Simulation summary

We ran PBE on wurtzite BP (P63mc) and found that its energy relative to the zinc blende structure is 11.19 meV/atom.
We ran r2SCAN on rock-salt cadmium selenide and found that its density is 6.897 g/cm³, its mean distance to the nearest neighbour is 2.845 Å, its lattice constant a is 5.691 Å and its shortest distance from Cd to another atom is 2.845 Å. As measured, CdSe (cadmoselite, wurtzite type, P63mc) has a density of 5.66 g/cm³ (X-ray density).
We ran PBEsol on the (11-20) face of Pb2CGe (R3m) (6.1 Å film) (remark: doubtful: the cells may differ in a second way, such as a distortion that only some of them made, so their differences needn't come from the stated change) and found that its work function is 3.38 eV.
When rutile platinum dioxide is calculated with r2SCAN+rVV10, the energy of formation is -0.63 eV/atom. When PtO2 (phase not stated) is measured, the formation enthalpy is -134 kJ/mol (298 K).
We ran r2SCAN on SrAl2H2 (P-3m1) and found that its density is 2.83 g/cm³, its energy above competing phases is 29 meV/atom, its cohesive energy is 3.10 eV/atom and its states at Fermi level is 0.05 per eV per atom.
When NaAuGa (P-62m) is calculated with r2SCAN, the density is 8.18 g/cm³, the cohesive energy is 2.79 eV/atom and the states at Fermi level is 0.35 per eV per atom.
When Zr2VN3 (P-3m1) is calculated with MACE-MPA-0 (machine-learned potential), the energy of formation is -1.45 eV/atom.
When Rb2LuInBr6 (P1) is calculated with r2SCAN+rVV10, the net moment is 0.00 μB/atom.
When K4CuF5 (R-3m) is calculated with r2SCAN+rVV10, the volume is 18.8 Å³/atom.
When K2MgH4 (I4/mmm) is calculated with HSE06, the theoretical band gap is 4.49 eV.
We ran HSE06 on ferric oxide (P-3m1) and found that its density is 4.94 g/cm³. Experimentally, Fe2O3 (α (hematite), R-3c) has a density of 5.26 g/cm³.
We ran r2SCAN on B2 CaPd and found that its density is 5.65 g/cm³, its energy above competing phases is 11 meV/atom, its cohesive energy is 3.75 eV/atom and its states at Fermi level is 0.33 per eV per atom.